| formula | space group | functional | absorption cross section per particle volume (C_abs/V) for a small sphere immersed in water, 400 to 700 nm [μm²/μm³] | absorption cross section per particle volume (C_abs/V) for a small sphere immersed in water, 700 to 1350 nm [μm²/μm³] |
|---|---|---|---|---|
| Au2Pt5Hf | I4/mmm | r²SCAN | 12 | 3.7 |